Simulation summary

compound; symmetry; case; method; result
orthorhombic MgB12C2; -; (101) surface, top layer MgC2, then 4 B, from the bulk band edges; r2SCAN; surface electron affinity χ 1.61 eV
SrPtIn; Pnma; -; r2SCAN; "per-atom electron population of the occupied Pt(5d) states 9.3; centre of gravity of the occupied Pt 5d states with respect to the Fermi energy -2.95 eV; per-atom electron population of the occupied In(5s) states 1.4; centre of gravity of the occupied In 5s states with respect to the Fermi energy -5.56 eV; per-atom electron population of the occupied In(5p) states 2.3; centre of gravity of the occupied In 5p states with respect to the Fermi energy -2.58 eV"